DFT results

| Formula | Symmetry | Functional | Result |
|---|---|---|---|
| Ti4Ag3LaO12 | #204 | r²SCAN | mean spins with what they induce (Ag) 0.66 μB |
| B4Al2PSb5 | #156 | r²SCAN+SOC | density of states within about 0.4 eV of the Fermi level 0.114 states/eV per atom |
| C8H5CuN2O2 | #14 | r²SCAN+rVV10 shifted to the HSE06 gap | refractive index at 589 nm (at 8° from a) 1.79; refractive index at 589 nm (nearly perpendicular to the ab plane) 2.25; refractive index at 589 nm (along b) 2.44 |
| MgAu4Bi5 | C2/m | r²SCAN+rVV10 | volume 26 Å³ per atom |